First-principles data

## Ba3Te4O11 in P-1, at 300 kelvin
DFT (r2SCAN) results
frequency below which heat is carried in 100 nm grains (50%): 29 cm-1
frequency below which heat is carried in 100 nm grains (90%): 177 cm-1

## Pb2B2O5 in P1, Bi-for-Pb substitution (Bi_Pb), site 1a: 0.75 0.49 0.17
hybrid DFT (HSE06) results
remark: further charges may be stable
transition level above valence band (+1/-1): 2.93 eV
transition level below conduction band (+1/-1): 0.83 eV

## Mg2SnGeN4 in Pmn21, Li on Mg's site
r2SCAN with HSE06 band edges results
remark: further charges may be stable
emission width at 300 K (electron capture at charge 0): 0.47 eV

## Ta2Se2S in P2_1/m
DFT (r2SCAN) results
states at Fermi level with spin-orbit coupling: 0.35 per eV per atom

## CdHg4Se4Te in Cm
DFT-PBEsol results
volume: 30 Å³ per atom

## CoSc2VN4 in Pmn21
DFT (r2SCAN) results
volume: 10 Å³ per atom

## Rh4Pt in Immm
DFT (r2SCAN) results
volume: 14 Å³ per atom

## Ga5Al2NAs6 in R3m
DFT-PBEsol results
remark: without LO-TO splitting
highest zone-center phonon: 568 cm⁻¹

## C15 ZrCr2 in Fd-3m
DFT-PBE results
formation energy: 0.0 eV per atom

## K2CdSnS4 in I-4
r2SCAN+D3(BJ)-ATM results
mean electronic relative permittivity: 4.247
long-wavelength refractive index (mean over directions): 2.061
birefringence (extraordinary less ordinary index): -0.102

## Ca4As2Se in Fd-3m
r2SCAN and r2SCAN+rVV10 results
highest polar longitudinal frequency: 260 cm-1

## C4H14N2O10S2V in P-1
r2SCAN+U+rVV10 results
hole mass (along a): 4.0 m_e